With r2SCAN+rVV10 with the gap of HSE06, with independent particles, we obtain for Cs3Bi7Se12 (space group Cm) an extinction coefficient k of the film at 193 nm of 1.17 and a refractive index n of the film at 193 nm of 0.94.
Calculations on InSiTe3 (space group P-31m) with r2SCAN+rVV10 with the gap of HSE06, with independent particles yield an extinction coefficient k of the film at 193 nm of 2.63 and a refractive index n of the film at 193 nm of 1.65.
With r2SCAN with the gap of HSE06, with independent particles, we obtain for brannerite-type CuV2O6 (space group C2/m) an extinction coefficient k of the film at 193 nm of 1.52 and a refractive index n of the film at 193 nm of 2.38.
With r2SCAN, with independent particles, we obtain for DyFe2Ge2 (space group I4/mmm) an extinction coefficient k of the film at 193 nm of 2.31, a refractive index n of the film at 193 nm of 1.85 and a layer thickness d (OD = 3, λ = 193 nm) of 46 nm.
With r2SCAN, with independent particles, we obtain for Y2Sc3Rh2 (space group C2/m) an extinction coefficient k of the film at 193 nm of 1.79, a refractive index n of the film at 193 nm of 1.21 and a layer thickness d (OD = 3, λ = 193 nm) of 62 nm.